First-principles data

Q: What does r2SCAN meta-GGA give for RhNiCa (space group No. 74)?
A: The second-order elastic constant C11 is 171 GPa, the second-order elastic constant C12 is 70.3 GPa, the second-order elastic constant C13 is 85.6 GPa, the second-order elastic constant C22 is 203 GPa, the second-order elastic constant C23 is 87.4 GPa and the second-order elastic constant C33 is 171 GPa.

Task: estimate the r2SCAN meta-GGA result for Al5Ru4Fe (space group No. 123).
Answer: Vzz(Fe) 1.67 ×10²¹ V/m² and electric field gradient asymmetry η at the iron nucleus 0.94

Task: estimate the r2SCAN meta-GGA result for Mg replacing Zr next to Si replacing Zr in baddeleyite (zirconia) (remark: the host may rearrange around Mg_Zr–Si_Zr(0)).
Answer: E_bind (Mg(Zr)[0] + Si(Zr)[0] → (Mg(Zr)-Si(Zr))[0], energy released on pairing) 1.12 eV

Q: What does Ziman's formula (on r²SCAN's electron-phonon coupling, with PBEsol's spin-orbit correction) give for Y2HfN3 (space group P-3m1)?
A: The temperature coefficient of the phonon-limited resistivity at 300 K (r2SCAN, with any spin-orbit correction) is 0.467 % per K.